DFT results

crystal & space group & theory & (v_peak − vd(2E_peak))/v_peak for electrons [%] & peak electron drift velocity [10⁷ cm/s] & field required for 90% of maximum electron velocity [kV/cm] & Monte Carlo electron mobility along the field [cm2/V·s] & electric field at peak electron drift velocity [kV/cm] & average electron energy at 300 kV/cm [eV] \\
\hline
zircon-type scandium arsenate & I4₁/amd, tetragonal & ensemble Monte Carlo (on r²SCAN's valleys corrected by HSE06) & 21 & 1.42 & 510 & 94 & 860 & 0.069 \\